Simulation summary

Co4InS8 in F-43m by r2SCAN → formation energy -0.47 eV per atom
Sn3TeSe5 in R3, +1.5% biaxial strain in the (0001) plane by rVV10 (remark: without LO-TO splitting) → highest zone-center phonon 201 cm⁻¹
Ba2HfS4 in I4/mmm by r2SCAN and r2SCAN+rVV10 → electronic permittivity 6.15, ionic permittivity 22.4, refractive index 2.48, birefringence 0.117, reflectance below the gap 0.181, electronic polarisability 28.8 Å³ per formula unit
NaAlP2S6 in Fdd2, hole carriers by HSE06+SOC → Seebeck coefficient at 600 K (doping 1e+18 per cm³) 781 μV/K, Seebeck coefficient at 600 K (doping 1e+19 per cm³) 583 μV/K, Seebeck coefficient at 600 K (doping 1e+20 per cm³) 384 μV/K, Seebeck coefficient at 600 K (doping 1e+21 per cm³) 178 μV/K
Cr7Ge in C2/m by r2SCAN → density 6.67 g/cm³, energy above competing phases 66 meV/atom, cohesive energy 3.47 eV/atom, states at Fermi level 0.08 per eV per atom
B2 MgRh by r2SCAN → interband ε2 (3 eV) 8.5, interband ε2 (5 eV) 6.0
YbSb2O4I in P4/mmm by MACE-MPA-0 (machine-learned potential) → formation energy -1.85 eV per atom
melt-quenched amorphous TiNbOx (Ti:Nb = 57:43) by r2SCAN+rVV10 (remark: a learned potential made the glass; this method failed its lab check; its conductivities tend to be low) → Allen-Feldman thermal conductivity at 300 K 0.961 W/(m K), thermal diffusivity at 300 K 0.404 mm²/s
Cs2Cd2PBi in P4mm by HSE06 → calculated smallest direct gap 0.517 eV
amorphous Ti44Si33Ta23 oxide by r2SCAN with HSE06's shift (remark: a learned potential made the glass) → calculated Tauc gap 4.539 eV, refractive index at 633 nm 1.953
ZrMoO5 in C2/c by r2SCAN → electronic permittivity 3.78, refractive index 1.94, birefringence 0.209, reflectance below the gap 0.103, electronic polarisability 13.2 Å³ per formula unit, highest polar longitudinal frequency 974 cm-1
Bi4SeSTe4 in C2/m, C2/m order with 100% unlike pairs by GFN1-xTB (tight binding) → volume 28.2 Å³ per atom
L21 Co2FeSn by r2SCAN → calculated band gap 0.00 eV
Cs2RuF8 in C2/m by HSE06 → calculated least direct gap 3.42 eV
NiSi0.5Ge0.5(10-1)/Si0.5Ge0.5(111), O interstitial at the interface, 0.94×10¹⁴ per cm² by r2SCAN (remark: another sort of site lies lower; an idealized interface; this method failed its lab check) → segregation energy (from the interior of Si0.5Ge0.5) -0.58 eV, segregation energy (from the interior of NiSi0.5Ge0.5) -3.39 eV, shift of the electron barrier (doped less clean) -0.01 eV
Li3Ag3ZnF8 in R-3m by r2SCAN → electron density of states mass 0.71 m_e, effective density of conduction states at 300 K 1.5e+19 per cm³, distance to the next conduction band 3.40 eV, hole mass 6.1 m_e, hole density of states mass 14 m_e, effective density of valence states at 300 K 1.4e+21 per cm³